We ran r²SCAN+rVV10 on C6H4Cl3N (#4) and found that its calculated least direct gap is 3.45 eV.